Computed values

Th3Tl5(001) slab in Cmcm, terminated by ThTl3 over Tl by DFT-r2SCAN -> work function 3.84 eV
super-Cmcm InSb(010) slab by r²SCAN+rVV10 -> work function 4.41 eV; vs measured: InSb (zinc blende, F-43m): work function = 4.77 eV
ZrMnPt6 in P4/mmm, (111) surface by DFT-r2SCAN -> work function 4.81 eV
In8LiPd6(10-10) slab in R-3 by DFT-r2SCAN -> work function 4.31 eV
Al2FeOs2Ti(0001) slab in P-3m1 by DFT-r2SCAN -> work function 4.58 eV
Se4Te2Zr3, S_{Te} center in a sheet, 10% S by DFT-PBEsol -> work function 5.10 eV
Al3Co2La3(100) slab in C2/m, terminated by Al over La by DFT-r2SCAN -> work function 3.18 eV
Fe2GaSbW2(110) slab in I-42d, no spin by r²SCAN+rVV10 -> work function 4.65 eV
InTe5 in Cm, (10-1) surface, ending in half a plane of Te over InTe by r²SCAN+rVV10 -> work function 4.91 eV
Co4Pt(20-1) slab in P2_1/m by r²SCAN+rVV10 -> work function 4.93 eV
Co3B in Pnma, (010) surface, ending in CoB over Co by DFT-r2SCAN -> work function 4.77 eV
Ag2Au3(110) slab in P4/m, 13.5 Å film by DFT-HSE06 -> work function 4.39 eV